At the r2SCAN+U level, CaNi(CO₃)₂ in #148 shows a calcium phonon band centre of 212 cm-1, a nickel phonon band centre of 215 cm-1, a carbon phonon band centre of 1016 cm-1 and an oxygen phonon band centre of 528 cm-1. According to WC, CuAgHgSnTe₄ in #5 has a calculated bandgap energy of 0.00 eV. According to r2SCAN+U, Sr₃CrSbO₇ in #107 has a d ln μ/d ln V of the magnetic moment μ of 0.18 and a modulus of hydrostatic compression of 131 GPa. According to HSE06, CdSnS₂ in #12 (-1.2% equibiaxial strain in (001)) has a calculated bandgap energy of 0.37 eV. At the MACE-MPA-0 (machine-learned potential) level, CsC₂O₂ in #12 (uniaxial [010] strain of -1.2%) (remark: doubtful: it relaxed to a cell whose proportions differ from the given one's by over 8%) shows an energy difference ΔE with respect to the unstrained lattice of 0.251 meV/atom and a uniaxial stress σ (positive in tension) of -0.336 GPa. At the r2SCAN level, YPt₂B in #180 shows an average linear CTE at 100 K of 5.3 ppm/K, an average linear CTE at 200 K of 6.8 ppm/K, an average linear CTE at 300 K of 7.5 ppm/K, an average linear CTE at 400 K of 7.9 ppm/K, an average linear CTE at 500 K of 8.1 ppm/K and an average linear CTE at 700 K of 8.3 ppm/K. At the r2SCAN level, the neutral Va_Li defect in LiErO₂ in #14 (lithium-rich environment) shows an energy of formation with atoms fixed at their unrelaxed positions of 5.02 eV. According to r2SCAN, CoNi₂ in #141 has a site-projected magnetic moment of Co of 2.03 μ_B. According to r2SCAN, IrPd₅ in #65 has an unscreened plasma energy of the conduction electrons of 5.46 eV, a minimum Drude plasma frequency over polarization directions of 4.92 eV, a lowest volume plasmon energy Ep of 7.93 eV, a LSPR quality factor −ε′/ε″ (λ = 633 nm) of 0.94, a solar absorptance of an opaque sample of 22 % and a luminous transmittance T_lum for a 10 nm thin film of 17 %. According to r2SCAN+rVV10, NbAu₂(112̄0) [P6/mmm]/Cu₃TaSe₄(100) [P4̄3m] (remark: this method failed a lab check: work of separation) has a work per unit area to separate the interface into two free surfaces of 1.07 J/m^2. At the r2SCAN+D4 level, NH4Cl in P-43m shows a bulk modulus K of 28 GPa. In experiments on NH4Cl (solid, Pm-3m), the bulk modulus is 18.2 GPa (single crystal, 300 K, from single-crystal elastic constants, cubic). According to r2SCAN, LiAgTc₂O₈ in #164 has a nearest-neighbour bond length d(Tc–O) of 1.70 angstrom, a nearest-neighbour bond length d(Li–O) of 2.11 angstrom and a nearest-neighbour bond length d(Ag–O) of 2.46 angstrom. According to r2SCAN, the Pt/Cd₂SeTe(001) contact has an energy per unit interface area of 0.45 J/m^2. According to r2SCAN, Pd3Te in Fm-3m has a shear elastic modulus of 20.1 GPa, a Young's modulus (Y) of 57.7 GPa, a negative ratio of transverse to axial strain of 0.43, a density ρ of 11 g cm⁻³, a modulus of hydrostatic compression of 146 GPa and a universal anisotropic index of 21. According to r2SCAN, HfPtGa₅ in #123 has a real part ε1 of the complex permittivity for 633 nm light of -5.1 and an imaginary dielectric function ε2(633 nm) of 25. At the r2SCAN with HSE06 band edges level, Ta vacancy in TaO(PO4) in Pnma (in the growth that favours it most) (remark: further charges may be stable; By its imaginary polar vibration the perfect crystal would distort at 0 K, and these numbers are for the undistorted form) shows a formation energy at the VBM for charge state -3 of 15.65 eV, a formation energy at the VBM for charge state -4 of 18.86 eV and a formation energy at the VBM for charge state -5 of 21.54 eV. At the r2SCAN level, MgHfPdIn in F-43m shows an imaginary part of the interband dielectric function at 3 eV of 8.6 and an imaginary part of the interband dielectric function at 5 eV of 8.4. At the rigid-ion Morse (force field) level, MgSnO₃ in #11 (uniaxial [010] strain of -1.6%) shows a min. optical phonon freq. at Γ (imag. as negative) of 96.09 cm-1. According to r2SCAN+U, Sr₂Ca₆Mn₇TiO₂₄ in #1 has an energy above the convex hull of 27 meV/atom and a density ρ of 4.82 g cm⁻³. According to r2SCAN, chalcopyrite CuInS2 in I-42d has a highest lattice vibrational frequency of 339 cm-1, a highest zone-center longitudinal optical phonon frequency of 339 cm-1, a phonon band center of 190 cm-1, a Debye temperature ΘD based on the mean phonon frequency ⟨ω⟩ of 364 K, a widest gap in the phonon density of states of 77 cm-1 and an energy of zero-point lattice vibrations of 35.3 meV/atom. As measured, CuInS2 (I-42d) has a Debye temperature of 264 K (bulk). At the r2SCAN level, TbB₃O₆ in #60 (at a temperature of 300 K) shows a median phonon group velocity (heat-carrying modes, minimum-κ direction) of 2.2 km/s and a τ_median of heat carriers along the axis of smallest κ of 8.4 ps. At the HSE06 level, Tl₄Sb₂S₅ in #8 shows a calculated Eg^dir of 1.78 eV, a calculated band gap including spin-orbit coupling of 1.29 eV and a calculated SOC-corrected minimum direct gap of 1.58 eV. According to r2SCAN shifted to the HSE06 gap, Tl₂PtU₃O₁₂ in #166 has a direct absorption onset at α = 1 μm⁻¹ of 3.51 eV, a calculated absorption onset energy minus bandgap of 0.53 eV, a direct absorption onset at α = 10 μm⁻¹ of 3.69 eV, a direct absorption coefficient at 589 nm of 0.00 per μm and a photovoltaic efficiency limit of a 0.5 μm film from direct optical transitions of 1.7 %. At the PBEsol level, the (112) surface of Ho4Sb3 in I4/mmm shows a surface formation energy of 0.80 J/m^2. According to r2SCAN with HSE06 band edges, the Cr_Zn defect in clinopyroxene ZnSiO₃ (atomic position 4e: 0, 0.77, 0.25) has an emission bandwidth at 300 K for hole capture by a center of charge 0 of 0.74 eV. According to r2SCAN+rVV10, Fr₂RhO₃ in #63 has an average spin moment ms per Rh site including the moments it induces of 1 μ_B. At the r2SCAN with HSE06 band edges level, the Ge_As defect in GeAs₂O₄ in #14 (4e site at (0.27, 0.59, 0.71), most favorable growth conditions for the defect) (remark: further charges may be stable) shows a formation energy at the VBM for charge state 0 of 1.38 eV and a formation energy at the VBM for charge state -1 of 2.54 eV. At the r2SCAN shifted to the HSE06 gap level, AgMg₂Nb₂O₈ in #2 shows a calculated absorption onset energy minus bandgap of 0.04 eV, a direct absorption onset at α = 10 μm⁻¹ of 2.25 eV, a direct absorption coefficient at 589 nm of 0.00 per μm and a photovoltaic efficiency limit of a 0.5 μm film from direct optical transitions of 17.9 %. According to r2SCAN+U, MnCr(PO₄)₂ in #11 (at a temperature of 600 K) has a lattice thermal conductivity (kL) of 5.0 W/mK, an isotopically pure κph of 5.0 W/mK, a lattice thermal conductivity of a polycrystal with 100 nm grains of 3.7 W/mK, a phonon thermal diffusivity of 1.5 mm²/s, an isochoric heat capacity per unit volume of 3.24 MJ/(m³ K) and a heat-capacity-weighted anharmonic linewidth-to-frequency ratio in percent of 2.9. According to r2SCAN, Rb₂KAl₃F₁₂ in #166 has a calculated Eg^dir of 7.96 eV. According to r2SCAN+U+rVV10 shifted to the HSE06 gap, CsScVI₆ in #149 has an ordinary refractive index at 589 nm of 2.04 and a n (E ∥ c, λ = 589 nm) of 1.98. At the r2SCAN+rVV10 and r2SCAN level, MgHg₂S₃ in #44 shows a wavenumber of the most intense infrared band of 203 cm-1, an integrated molar absorption coefficient of the strongest IR band of 479 km/mol, a ΣI_IR of 2230 km/mol and a highest longitudinal-optic (LO) polar mode frequency of 376 cm-1.